crystal & space group & theory & result \\
\hline
Si2GeC & P-4m2 & GFN1-xTB (tight binding) & volume of the unit cell 65.23 Å³; number of atoms in the cell 4; volume per atom 16.31 Å³ \\
half-Heusler ScNiBi & F-43m & r²SCAN+rVV10 & unit cell volume (12 atoms) 236.8 Å³; volume per atom 19.73 Å³ \\
HfPd$_{5}$ & Cmmm, No. 65 & AM05 & volume of the conventional unit cell (Z = 2) 181.5 Å³ \\
Zn$_{3}$TeSe$_{2}$ & Cc, No. 9 & r²SCANh & volume of the unit cell 589.4 Å³; number of atoms in the cell 24 \\
HfV$_{3}$B$_{8}$ & P6/mmm, No. 191 & r2SCAN meta-GGA & volume of the unit cell 99.31 Å³; number of formula units Z 1; volume per atom 8.276 Å³ \\
Zr$_{2}$PtPd$_{3}$Si$_{4}$ & P-4m2, No. 115 & AM05 & cell volume (10 atoms) 156.9 Å³ \\
MoZnAl$_{2}$ & I4/mmm, No. 139 & r2SCAN meta-GGA & unit cell volume (16 atoms) 232.0 Å³ \\
FrKI2 & R-3m & DFT (PBEsol) & volume of the unit cell (hexagonal axes, 12 atoms) 604.8 Å³ \\
alpha-gallium oxyhydroxide & Pnma, No. 62 & r2SCAN meta-GGA & cell volume V (16 atoms) 131.2 Å³ \\
Cs$_{2}$CuAuO$_{2}$ & P4$_{2}$/mnm, No. 136 & r²SCAN+U & unit-cell volume 615.8 Å³; number of atoms in the cell 24 \\
Ta$_{3}$Mo$_{4}$ & R3m, No. 160 & r2SCAN meta-GGA & cell volume V (hexagonal axes) 347.9 Å³; number of atoms in the cell 21 \\
CuAsS & P-3m1, No. 164 & HSE06 hybrid DFT & unit cell volume 117.2 Å³; number of atoms in the cell 6 \\
NaSnH & P2$_{1}$/m, No. 11 & PET-OMat-S (machine-learned potential) & conventional cell volume (6 atoms) 133.0 Å³ \\
KEuHfNbO$_{6}$ & F-43m, No. 216 & SevenNet-0 (machine-learned potential) & cell volume V (Z = 4) 550.6 Å³ \\
Lu$_{2}$Zr$_{5}$O$_{13}$ & P1, No. 1 & r2SCAN meta-GGA & cell volume 238.2 Å³; number of formula units Z 1; volume per atom 11.91 Å³ \\
Ag2SiTeO6 & R3 & MACE-MPA-0 (machine-learned potential) & cell volume (hexagonal axes, Z = 3) 384.0 Å³ \\
body-centered cubic gold & - & rSCAN & volume of the unit cell (2 atoms) 35.61 Å³ \\
CsCl-type rubidium iodide & Pm-3m, No. 221 & DFT (PBE) & unit cell volume (Z = 1) 90.87 Å³ \\
Ca$_{4}$SbAsBr$_{2}$ & I-4m2, No. 119 & DFT-LDA & unit cell volume (Z = 2) 437.6 Å³ \\
Li$_{3}$Al$_{2}$GaO$_{6}$ & C2/m, No. 12 & DFT (PBEsol) & cell volume V 199.6 Å³; number of atoms in the cell 24 \\
Pd$_{3}$B & Cmcm, No. 63 & r2SCAN meta-GGA & volume of the unit cell (Z = 4) 215.7 Å³ \\
C16H4F10N4 & P-1 & rVV10 & unit cell volume 359.1 Å³; number of atoms in the cell 34 \\
Ba$_{4}$N$_{2}$IBr & R-3m, No. 166 & r²SCAN+rVV10 & cell volume (hexagonal axes) 720.7 Å³; number of formula units Z 3 \\
CaLa2Pd3 & P4/mmm & PET-OMat-S (machine-learned potential) & cell volume V 145.6 Å³; number of atoms in the cell 6 \\
Zr$_{2}$CrAg & P4/mmm, No. 123 & DFT (PBEsol) & conventional cell volume 71.65 Å³; number of formula units Z 1; volume per atom 17.91 Å³ \\
GdYAs$_{2}$ & R-3m, No. 166 & PET-OMat-S (machine-learned potential) & volume of the unit cell (hexagonal axes, Z = 3) 302.9 Å³ \\
body-centered cubic elemental silver & - & CHGNet 0.3.0 (machine-learned potential) & cell volume V 36.02 Å³; number of atoms in the cell 2 \\
calcium iron hydride (Ca$_{2}$FeH$_{6}$) & Fm-3m, No. 225 & DFT (PBEsol) & unit-cell volume (Z = 4) 332.9 Å³ \\
BaLa(BO$_{3}$)$_{2}$ & C2/c, No. 15 & r2SCAN meta-GGA & cell volume 584.8 Å³; number of formula units Z 4 \\
zinc gallium telluride (ZnGa$_{2}$Te$_{4}$) & C2, No. 5 & r2SCAN meta-GGA & volume of the unit cell (Z = 2) 431.3 Å³ \\
L12 NbZn3 & Pm-3m & r2SCAN meta-GGA & unit cell volume 59.70 Å³; number of formula units Z 1; volume per atom 14.93 Å³ \\
InGa$_{2}$AlAs$_{4}$ & R3m, No. 160 & DFT (PBEsol) & unit-cell volume (hexagonal axes) 577.4 Å³; number of formula units Z 3; volume per atom 24.06 Å³ \\